DFT results

| Compound | Space group | Functional | Result |
|---|---|---|---|
| CeF7Zr | P21 | r²SCAN+U | unit-cell volume (Z = 2) 308.3 Å³ |
| La3N6Th2U | C2/m | r2SCAN meta-GGA | unit-cell volume (24 atoms) 414.5 Å³ |
| ordered BaAg2Sb1.5As0.5 | P-4m2 | r²SCAN+rVV10 | unit-cell volume 259.0 Å³; number of atoms in the cell 10 |
| AsIn4P2Sb | P3m1 | DFT-LDA | unit-cell volume 221.2 Å³; number of formula units Z 1; volume per atom 27.65 Å³ |